[DFT (r2SCAN)] Ba3Pt2 [R-3c]: mean Bader charge (Ba) = 1.11 e, mean Bader charge (Pt) = -1.67 e
[DFT (r2SCAN)] Mg2In8Sn [C2/m]: mean Bader charge (Mg) = 1.45 e, mean Bader charge (In) = -0.33 e, mean Bader charge (Sn) = -0.25 e